EuSrTi2O6 (space group P4/mmm); DFT-PBEsol (remark: another spin order may be lower); total spin moment per formula unit 6.81 μB
defect chalcopyrite Ga2Te4Zn; DFT-r2SCAN; total spin moment per formula unit 0.00 μB